a-In2O3-Al2O3 (molar ratio 66:34) was studied in r2SCAN+rVV10 (remark: a learned potential made the glass; this method failed its lab check; its conductivities tend to be low), where its kAF (T = 300 K) equals 0.775 W/mK and its thermal diffusivity coefficient at 300 K equals 0.317 mm²/s.

a-B52H23N15Si10 (2.345 g/cc) was studied in r2SCAN+rVV10 (remark: a learned potential made the glass; this method failed its lab check; its conductivities tend to be low), where its kAF (T = 300 K) equals 1.11 W/mK and its thermal diffusivity coefficient at 300 K equals 0.473 mm²/s.